When Sb substituting for Ge in Mn3Ge (P63/mmc) (1 in 6) is calculated with PBEsol+DMFT, the largest long-lived d-shell local moment in the paramagnetic state is 1.692 μ_B and the maximum instantaneous local moment of a d shell is 2.499 μ_B.
When orthorhombic Ni5Cr3 (Cmmm, orthorhombic) is calculated with PBEsol+DMFT, the largest long-lived d-shell local moment in the paramagnetic state is 1.389 μ_B, the maximum instantaneous local moment of a d shell is 2.454 μ_B and the quasiparticle mass enhancement is 2.159.
We ran PBEsol+DMFT on hexagonal Co3HfB2 (P6/mmm, hexagonal) and found that its largest long-lived d-shell local moment in the paramagnetic state is 0.098 μ_B, its maximum instantaneous local moment of a d shell is 1.415 μ_B and its quasiparticle mass enhancement is 1.253.
We ran PBEsol+DMFT on Cu3Au-type Pt3Ti and found that its largest long-lived d-shell local moment in the paramagnetic state is 0.113 μ_B and its maximum instantaneous local moment of a d shell is 1.555 μ_B.
When HfMoSe2Te2 (P-3m1) is calculated with PBEsol+DMFT, the largest long-lived d-shell local moment in the paramagnetic state is 0.197 μ_B, the maximum instantaneous local moment of a d shell is 1.874 μ_B and the quasiparticle mass enhancement is 1.123.
When SrYFe2O5 (P4/mmm) is calculated with PBEsol+DMFT, the largest long-lived d-shell local moment in the paramagnetic state is 4.117 μ_B and the maximum instantaneous local moment of a d shell is 4.180 μ_B.
We ran PBEsol+DMFT on tetragonal FeCaSb2 (P4/nmm, tetragonal) (at 3 GPa) and found that its largest long-lived d-shell local moment in the paramagnetic state is 0.815 μ_B, its maximum instantaneous local moment of a d shell is 1.923 μ_B and its quasiparticle mass enhancement is 1.707.
We ran PBEsol+DMFT on an iron-for-copper substitution in tetragonal ZnCuHf4 (P4/mmm, tetragonal) (1 in 4) and found that its largest long-lived d-shell local moment in the paramagnetic state is 0.605 μ_B and its maximum instantaneous local moment of a d shell is 1.795 μ_B.
When orthorhombic Al4Ru6MoCr (Amm2, orthorhombic) is calculated with PBEsol+DMFT, the largest long-lived d-shell local moment in the paramagnetic state is 1.702 μ_B, the maximum instantaneous local moment of a d shell is 2.497 μ_B and the quasiparticle mass enhancement is 2.249.
When cubic RhHfLiSi (F-43m, cubic) is calculated with PBEsol+DMFT, the largest long-lived d-shell local moment in the paramagnetic state is 0.004 μ_B and the maximum instantaneous local moment of a d shell is 1.205 μ_B.
When chromium gallium carbide MAX phase (P6_3/mmc, hexagonal) (+1% uniaxial strain along [0001]) is calculated with PBEsol+DMFT, the largest long-lived d-shell local moment in the paramagnetic state is 0.373 μ_B, the maximum instantaneous local moment of a d shell is 1.960 μ_B and the quasiparticle mass enhancement is 1.368.
When Nb6CN5 (P-6m2) is calculated with PBEsol+DMFT, the largest long-lived d-shell local moment in the paramagnetic state is 0.100 μ_B, the maximum instantaneous local moment of a d shell is 1.624 μ_B and the quasiparticle mass enhancement is 1.079.
When Sr2Au2CoO2S2 (I4/mmm) is calculated with PBEsol+DMFT, the largest long-lived d-shell local moment in the paramagnetic state is 2.799 μ_B and the maximum instantaneous local moment of a d shell is 2.860 μ_B.
When Cr4AlN3 (P63/mmc) is calculated with PBEsol+DMFT, the largest long-lived d-shell local moment in the paramagnetic state is 2.762 μ_B and the maximum instantaneous local moment of a d shell is 3.027 μ_B.
We ran PBEsol+DMFT on ilmenite-type NiMnO3 (R-3, rhombohedral) (-3% biaxial strain in the (0001) plane) and found that its largest long-lived d-shell local moment in the paramagnetic state is 2.909 μ_B and its maximum instantaneous local moment of a d shell is 3.101 μ_B.
When tetragonal FeRhZr4 (I422, tetragonal) is calculated with PBEsol+DMFT, the largest long-lived d-shell local moment in the paramagnetic state is 0.307 μ_B, the maximum instantaneous local moment of a d shell is 1.798 μ_B and the quasiparticle mass enhancement is 1.111.
We ran PBEsol+DMFT on cubic GaMn3 (Fm-3m, cubic) (remark: not the ground state) and found that its largest long-lived d-shell local moment in the paramagnetic state is 3.527 μ_B and its maximum instantaneous local moment of a d shell is 3.696 μ_B.
We ran PBEsol+DMFT on tetragonal GaMnGe (P4/nmm, tetragonal) (+3.6% biaxial strain in the (001) plane) and found that its largest long-lived d-shell local moment in the paramagnetic state is 1.887 μ_B and its maximum instantaneous local moment of a d shell is 2.579 μ_B.
When cubic PbMn7 (Fm-3m, cubic) is calculated with PBEsol+DMFT, the largest long-lived d-shell local moment in the paramagnetic state is 3.823 μ_B and the maximum instantaneous local moment of a d shell is 3.914 μ_B.
We ran PBEsol+DMFT on tetragonal GaRu2Sc3 (P4/mmm, tetragonal) and found that its largest long-lived d-shell local moment in the paramagnetic state is 0.050 μ_B, its maximum instantaneous local moment of a d shell is 1.436 μ_B and its quasiparticle mass enhancement is 1.050.
We ran PBEsol+DMFT on tetragonal CrRb2H5 (P4/mmm, tetragonal) (remark: not the ground state) and found that its largest long-lived d-shell local moment in the paramagnetic state is 3.351 μ_B and its maximum instantaneous local moment of a d shell is 3.522 μ_B.
We ran PBEsol+DMFT on cubic Mn4ZrHf (F-43m, cubic) (-0.5% uniaxial strain along [110]) and found that its largest long-lived d-shell local moment in the paramagnetic state is 0.845 μ_B, its maximum instantaneous local moment of a d shell is 2.186 μ_B and its quasiparticle mass enhancement is 1.857.
We ran PBEsol+DMFT on tetragonal AlCo4Ti3 (P4/mmm, tetragonal) and found that its largest long-lived d-shell local moment in the paramagnetic state is 0.406 μ_B, its maximum instantaneous local moment of a d shell is 1.608 μ_B and its quasiparticle mass enhancement is 1.649.
We ran PBEsol+DMFT on an iron-for-platinum substitution (next to 12 Pt) in cubic Pt7Cr (Fm-3m, cubic) (3.57% Fe) and found that its largest long-lived d-shell local moment in the paramagnetic state is 3.837 μ_B and its maximum instantaneous local moment of a d shell is 4.011 μ_B.